W2Se3S in R3m, temperature: 300 | r²SCAN+rVV10 | r2SCAN-BTE orientationally averaged lattice thermal conductivity at 300 K in the isotopically pure limit 56.84 W/mK | four-phonon scattering fraction for heat-carrying modes at 300 K from the Boltzmann transport equation with r2SCAN 2.9 % | MFP below which phonons contribute 50% of κ_lat at 300 K (r²SCAN, BTE) 216.3 nm